1. glassy SiO2-Ta2O5 (molar ratio 81:19): r²SCAN (remark: a learned potential made the glass) calculated bandgap with tail states 4.156 eV